Simulation summary

We ran r2SCAN+rVV10 on amorphous CH (atomic ratio C:H = 54:46, density 1.783 g/cm³) (remark: a learned potential made the glass) and found that its glass-limit thermal conductivity at 300 K from Cahill's formula is 1.9 W m⁻¹ K⁻¹, its high-temperature k_min from the Cahill model is 3.0 W m⁻¹ K⁻¹, its longitudinal sound speed cL is 9.02 km/s and its transverse acoustic velocity is 4.71 km/s. When KHgPdF6 in C2, no. 5 is calculated with r2SCAN, the DOS effective mass md* of the conduction band is 10 m0, the NC (300 K) is 8.4e+20 cm^-3, the E(next same-spin CB) − E(lowest CB) is 0.96 eV, the energy separation to the opposite-spin conduction band minimum is 0.32 eV, the hole effective mass mp* is 32 m0 and the hole density-of-states effective mass is 18 m0. When ScCoC2 in P4/nmm is calculated with PBEsol, the intrinsic resistivity at 300 K is 13 μΩ·cm. We ran r2SCAN + spin-orbit coupling on holes in Pb4Zr3TiO12 in Cm, no. 8 and found that its maximum power factor per unit relaxation time (PF/τ) for Seebeck magnitudes ≥ 100 μV/K at 300 K is 13 ×10¹⁰ W/(m K² s). When TiNiPdCu in I-4m2, no. 119 is calculated with r2SCAN, the 3d orbital population per Cu atom (occupied states) is 9.7 and the copper 3d band centre (filled states only, Fermi level at zero) is -3.20 eV. When Ta3W3Mo2 in Immm, no. 71 (+2.4% strain along the [001] axis, no transverse cell relaxation) is calculated with HSE06, the calculated bandgap is 0.0 eV. When NiAlTe in R3m, no. 160 is calculated with r2SCAN+rVV10, the imaginary part of the dielectric constant due to interband transitions at 0.5 eV is 2.1, the imaginary part of the dielectric constant due to interband transitions at 0.75 eV is 0.62, the imaginary part of the dielectric constant due to interband transitions at 1 eV is 0.55, the imaginary part of the dielectric constant due to interband transitions at 1.25 eV is 0.89, the imaginary part of the dielectric constant due to interband transitions at 1.5 eV is 12 and the imaginary part of the dielectric constant due to interband transitions at 2 eV is 15. When S vacancy in MgBe2S3 in Cc (site 4a at 0.36 0.23 0.63) is calculated with r2SCAN with HSE06 band edges (remark: further charges may be stable), the PL band width W(300 K) for hole capture by the +1 state is 0.59 eV. When La2YPdPt2Sn3 in Amm2 is calculated with r2SCAN, the ΔHf is -1.1 eV per atom. When W_V in Ba3(VO)2(PO4)4 in P-1, no. 2 is calculated with r2SCAN with HSE06 band edges (remark: further charges may be stable), the zero-phonon line for hole capture in charge state 0 is 2.19 eV, the E_rel (h⁺ capture at q = 0) is 0.78 eV, the average vibrational quantum for hole capture by a center of charge 0 is 100 meV, the Huang–Rhys factor S (lower bound, hole capture, q = 0) is 7.8, the classical nonradiative hole-trapping barrier (defect charge 0 before capture) is 0.65 eV and the PL band maximum ħω_max for radiative capture of a VBM hole in charge state 0 is 1.42 eV. When amorphous aluminum oxynitride (AlO0.766N0.49) is calculated with r2SCAN+rVV10 (remark: a learned potential made the glass), the mass density is 3.06 g/cc. We ran HSE06 on CsHg2AlS4 in I222 and found that its calculated direct gap Eg^dir is 2.84 eV, its calculated band gap including spin-orbit coupling is 2.81 eV and its calculated lowest direct bandgap including spin-orbit interaction is 2.84 eV. We ran r2SCAN on Hf3ZrC2Te2 in P3m1, no. 156 and found that its calculated bandgap is 0.0 eV. We ran r2SCAN on NaScGe2O6 in C2/c, no. 15 and found that its strongest infrared line wavenumber is 725 1/cm, its maximum IR mode intensity is 1263 km/mol, its combined IR intensity of all vibrational modes is 7142 km/mol and its maximum polar-mode LO frequency ωLO is 936 1/cm. When CsRbAgCl4 in Cmcm is calculated with r2SCAN+rVV10, the modulus of the rubidium nuclear quadrupole coupling e²Qq/h is 1.46 MHz, the highest zero-field quadrupole resonance frequency of the Rb nuclei is 0.730 MHz, the electric field gradient (EFG) Vzz at silver nuclei is -5.55 ×10²¹ V/m² and the η of the EFG at Ag is 0.01. When Sr2PtZn in P21/m is calculated with r2SCAN, the elastic stiffness constant C44 is 18.1 GPa, the elastic stiffness constant C55 is 18.2 GPa, the elastic stiffness constant C66 is 20.7 GPa, the elastic stiffness constant C15 is 6.5 GPa, the elastic stiffness constant C25 is 0.5 GPa and the elastic stiffness constant C35 is -4.0 GPa. When Fe8Ga in I4/mmm, no. 139 is calculated with r2SCAN+rVV10, the electronic DOS in a window of about ±0.4 eV centered on the Fermi energy is 0.641 states/eV per atom, the electron spin polarization in an energy window around EF is -45.81 % and the maximum local spin moment is 2.757 Bohr magnetons. We ran r2SCAN+rVV10 on R3c BiFeO3(11-20) on Fd-3m Ge(110) and found that its minimum distance across the interface d_min is 1.83 Å. When the Al0.5Ga0.5As0.625Sb0.375/MgS0.3125Se0.4375Te0.25 heterojunction (substrate: InP(110)) is calculated with HSE06 + spin-orbit coupling, the hole barrier from Al0.5Ga0.5As0.625Sb0.375 into MgS0.3125Se0.4375Te0.25 is 1.480 eV, the calculated Eg(Al0.5Ga0.5As0.625Sb0.375) is 1.338 eV and the calculated Eg(MgS0.3125Se0.4375Te0.25) is 2.936 eV. When Mg2Ir3Si in Cmmm, no. 65 is calculated with r2SCAN (remark: metallic, and in good metals electrons carry most of the heat), the Pugh's ratio B/G is 1.70, the longitudinal wave speed cL is 5.12 km/s, the sound velocity vT (shear mode) is 2.94 km/s, the average sound velocity is 3.27 km/s, the ΘD is 405 K and the κph,min is 1.1 W m⁻¹ K⁻¹. When Tl2InH3F6 in C2/m, no. 12 is calculated with N12, the electron band mass is 0.63 m0. When a dilute Mn solute in Co2FeAl in Fm-3m is calculated with r2SCAN (remark: it replaces Fe; with a chemical potential of -0.5 eV for the replaced atom), the heat of solution with respect to the pure elemental solute is -0.48 eV. We ran r2SCAN+D3(BJ)-ATM on C10H6S2 in P-1, no. 2 (constrained to the C10H6Se2 lattice) (remark: doubtful) and found that its directional harmonic mean hole mass ⟨1/mh*⟩⁻¹ is 3.506 m0. When PtSn4 in P4/nbm, no. 125 is calculated with r2SCAN, the width of the hyperbolic frequency range is 0.00 eV and the average interband contribution to Im(ε) in the 800–2500 nm range is 59. We ran r2SCAN on Zr3Tc2Cu in P4/mmm, no. 123 and found that its colour parameter L* is 77, its CIE a* is -1, its color parameter b* is -4 and its C*ab is 4. When largely disordered Zn3Mo in contact with Al2O3, with 4.5 O/nm² at the interface is calculated with r2SCAN (remark: a learned potential made the glass; this method failed its lab check), the WF_eff is 4.526 eV. We ran r2SCAN+rVV10 on Nb2PdSe2S4 in C2/m and found that its monolayer thickness t (top to bottom atomic plane) is 3.64 Å, its repeat distance per layer in the bulk is 5.96 Å and its shortest distance between atoms in adjacent layers is 3.41 Å. When PbTi3O7(101) grown on La2SiO5(100) is calculated with r2SCAN+rVV10 with HSE06 band edges, the hole barrier from PbTi3O7 into La2SiO5 is 0.36 eV and the electron barrier from La2SiO5 into PbTi3O7 is -2.59 eV. We ran r2SCAN on ZrFe2Zn20 in Fd-3m, no. 227 and found that its electric field gradient (EFG) Vzz at zirconium nuclei is 0.00 ×10²¹ V/m², its electric field gradient (EFG) Vzz at iron nuclei is -6.66 ×10²¹ V/m² and its η of the EFG at Fe is 0.00. When BaNiN3 in C2/m, no. 12 is calculated with r2SCAN, the electron m* (∥ b) is 3.1 m0, the effective mass of electrons at an angle of 3° to [101] is 8.2 m0 and the effective mass of electrons at an angle of 20° to [10−1] is 14 m0. We ran r2SCAN on cubic perovskite PrAlO3 and found that its high-frequency dielectric constant is 4.41, its n is 2.10, its Δn is 0.000, its reflectivity below the band gap is 0.126 and its electronic dipole polarizability is 6.77 Å³ per formula unit. When CaBiO3 in R3 is calculated with r2SCAN, the energy above the convex hull is 12 meV per atom, the cohesive energy is 4.58 eV per atom, the ρ is 6.64 g/cc and the formation energy per atom including spin-orbit coupling is -1.908 eV per atom.